Computed values

| Crystal | Symmetry | Method | Result |
|---|---|---|---|
| HgBr2 | Cmc21 | r2SCAN+rVV10 | unit cell volume (Z = 4) 378.2 Å³; volume per atom 31.52 Å³ |
| Zr2AuZn | P4/mmm | PET-MAD-S 1.6 (machine-learned potential) | volume of the conventional unit cell 76.17 Å³; number of atoms in the cell 4 |
| trigonal Nb2STe3 | P3m1 | r2SCAN+rVV10 | unit cell volume 153.7 Å³; number of formula units Z 1 |
| bixbyite Al2O3 | - | hybrid DFT (HSE06) | volume of the conventional unit cell (Z = 16) 698.4 Å³ |
| TiSi3O8 | C2 | DFT (PBE) | unit cell volume 421.6 Å³; number of formula units Z 2 |
| monoclinic GaGe2La2 | C2/m | DFT (r2SCAN) | conventional cell volume 506.2 Å³; number of formula units Z 4; volume per atom 25.31 Å³ |
| orthorhombic Mg8SeTe7 | Pmm2 | BLYP | unit cell volume 555.6 Å³; number of atoms in the cell 16 |
| tetragonal CoNiPt6 | I4/mmm | MACE-MPA-0 (machine-learned potential) | volume of the unit cell 234.3 Å³; number of formula units Z 2; volume per atom 14.64 Å³ |